DFT results

Hf3ZrS5Te3 (Pm), neutral Te vacancy defect (Vac_Te) (next to 1 Hf and 2 Zr), calculated in a cell of 24 atoms by r2SCAN+D3(BJ) (remark: doubtful: the moment doesn't fit the electron count, so bands are partly filled on this k-mesh) → net spin moment of the cell 1.774 μB, largest spin moment on one atom 0.304 μB
InGa3S4 (R3m), neutral In vacancy, 32-atom cell by DFT (LDA) (remark: doubtful: the moment doesn't fit the electron count, so bands are partly filled on this k-mesh) → net spin moment of the cell 0.778 μB, largest spin moment on one atom 0.160 μB
Cs2KZrOF5 (I4mm), neutral F vacancy (6-fold site), 30-atom cell by DFT-PBEsol (remark: doubtful: two programs disagree under PBEsol) → net spin moment of the cell 1.001 μB
Rb2MgZnF6 (P4/mmm), neutral Rb vacancy defect (Vac_Rb), calculated in a cell of 30 atoms by DFT (LDA) → net spin moment of the cell 0.918 μB, largest spin moment on one atom 0.103 μB
Zn2GeO4 (I41/amd), substitutional B impurity at the Ge site (B_Ge), substituted fraction x = 1/4 by DFT-r2SCAN (remark: doubtful) → net spin moment of the cell 1 μB
vysotskite (PdS) (P42/m), substitutional Cr impurity at the Pd site (Cr_Pd) (site 2 of 3), substituted fraction x = 1/16 by MS1 → net spin moment of the cell 4.001 μB, largest spin moment on one atom 3.593 μB
MgLaNO (Pca21), neutral Mg-on-La antisite, 32-atom cell by r2SCANh (remark: doubtful) → net spin moment of the cell 1 μB
benitoite-type BaSi4O9, substitutional Cu impurity at the Si site (Cu_Si) (6-fold site), substituted fraction x = 1/8 by r2SCAN+rVV10 → net spin moment of the cell 1 μB, largest spin moment on one atom 0.751 μB